{"formula": "tetragonal Ti₂NbMn", "sg": "#123", "xc": "r²SCAN", "remark": "metallic, and in good metals electrons carry most of the heat", "bulk over shear modulus": 2.88, "longitudinal sound speed [km/s]": 5.93, "transverse sound speed [km/s]": 2.89, "mean sound speed [km/s]": 3.24, "Debye temperature [K]": 388, "minimum lattice thermal conductivity [W/(m K)]": 1.1}
{"formula": "BaGaF5", "sg": "P21", "xc": "r²SCAN", "bulk over shear modulus": 2.33, "longitudinal sound speed [km/s]": 4.00, "transverse sound speed [km/s]": 2.09, "mean sound speed [km/s]": 2.33, "Debye temperature [K]": 288, "minimum lattice thermal conductivity [W/(m K)]": 0.78}
{"formula": "tetragonal SrPt₂O₄", "sg": "#88", "xc": "r²SCAN", "remark": "metallic, and in good metals electrons carry most of the heat", "bulk over shear modulus": 3.20, "longitudinal sound speed [km/s]": 4.03, "transverse sound speed [km/s]": 1.89, "mean sound speed [km/s]": 2.13, "Debye temperature [K]": 267, "minimum lattice thermal conductivity [W/(m K)]": 0.77}
{"formula": "orthorhombic NbZnAl", "sg": "#38", "xc": "r²SCAN", "remark": "metallic, and in good metals electrons carry most of the heat", "bulk over shear modulus": 1.41, "longitudinal sound speed [km/s]": 6.69, "transverse sound speed [km/s]": 4.04, "mean sound speed [km/s]": 4.47, "Debye temperature [K]": 537, "minimum lattice thermal conductivity [W/(m K)]": 1.3}
{"formula": "SrAgGa6", "sg": "P4/mmm", "xc": "r²SCAN", "remark": "metallic, and in good metals electrons carry most of the heat", "bulk over shear modulus": 2.74, "longitudinal sound speed [km/s]": 3.82, "transverse sound speed [km/s]": 1.89, "mean sound speed [km/s]": 2.13, "Debye temperature [K]": 232, "minimum lattice thermal conductivity [W/(m K)]": 0.57}
{"formula": "trigonal LaCoIrO₆", "sg": "#149", "xc": "r²SCAN+U", "bulk over shear modulus": 2.83, "longitudinal sound speed [km/s]": 5.54, "transverse sound speed [km/s]": 2.71, "mean sound speed [km/s]": 3.05, "Debye temperature [K]": 388, "minimum lattice thermal conductivity [W/(m K)]": 1.1}
{"formula": "HfNb5", "sg": "Cmmm", "xc": "r²SCAN", "remark": "metallic, and in good metals electrons carry most of the heat", "bulk over shear modulus": 4.30, "longitudinal sound speed [km/s]": 4.64, "transverse sound speed [km/s]": 1.96, "mean sound speed [km/s]": 2.21, "Debye temperature [K]": 248, "minimum lattice thermal conductivity [W/(m K)]": 0.68}
{"formula": "K2S3", "sg": "Cmc21", "xc": "r²SCAN+rVV10", "bulk over shear modulus": 1.76, "longitudinal sound speed [km/s]": 4.15, "transverse sound speed [km/s]": 2.36, "mean sound speed [km/s]": 2.62, "Debye temperature [K]": 262, "minimum lattice thermal conductivity [W/(m K)]": 0.56}